Calculations on tetragonal NpMo2O6 (No. 136) with r2SCAN+U yield an electron mass m* in the basal (ab) plane of 10 m0 and an electron effective mass along c of 11 m0.
With r2SCAN+U+rVV10, we obtain for monoclinic MnVBr4 (No. 10) an a-axis electron effective mass of 3.4 m0, a m_e* along b of 7.0 m0 and an electron effective mass along c of 25 m0.
With r2SCAN+U+rVV10, we obtain for tetragonal Cs2CuMnCl6 (No. 129) an electron mass m* in the basal (ab) plane of 0.61 m0.
Calculations on CaEu2TeO6 (R-3) with r²SCAN yield an electron mass m* in the basal (ab) plane of 0.61 m0 and an electron effective mass along c of 0.53 m0.
With r2SCAN+U, we obtain for tetragonal Rb2TlFeO4 (No. 82) an electron mass m* in the basal (ab) plane of 0.58 m0 and an electron effective mass along c of 0.92 m0.
Calculations on triclinic Mn2OF2 (No. 1) with r2SCAN+U yield an electron m* at 13° relative to the a axis of 0.47 m0, an electron effective mass along an axis tilted 15 degrees from [01−1] of 0.48 m0 and an effective mass of electrons at an angle of 19° to the normal of the ab plane of 0.50 m0.
Calculations on trigonal nickel trichloride (NiCl3) (No. 149) with r2SCAN+U+rVV10 yield an electron mass m* in the basal (ab) plane of 9.3 m0 and an electron effective mass along c of 9.4 m0.
Calculations on rhombohedral Rb3La3NpS8 (No. 166) with r2SCAN+rVV10 yield an electron mass m* in the basal (ab) plane of 3.6 m0.
Calculations on monoclinic Rb2BaHgF8 (No. 10) with r²SCAN yield an electron effective mass along an axis tilted 6 degrees from [10−1] of 11 m0 and a m_e* along b of 30 m0.
Calculations on trigonal RbTmSnCl6 (No. 149) with r2SCAN+rVV10 yield an electron mass m* in the basal (ab) plane of 2.4 m0 and an electron effective mass along c of 3.3 m0.
Calculations on Cs2Au2PaTe4 (C2/m) with r2SCAN+rVV10 yield a m_e* along b of 3.6 m0 and an effective electron mass at 5° to the c direction of 12 m0.
With r2SCAN+rVV10, we obtain for monoclinic Sr3Tm2UP6 (No. 12) a m_e* along b of 7.4 m0, an electron m* at 7° relative to the a axis of 10 m0 and an effective mass of electrons at an angle of 7° to the normal of the ab plane of 11 m0.